First-principles data

tetragonal MgBeI4 (I4_1/a, #88) by r2SCAN+rVV10 -> total spin moment per formula unit 0.00 μB
Li2CdSiO4 (Pnma) by DFT (r2SCAN) -> total spin moment 0.00 μB per formula unit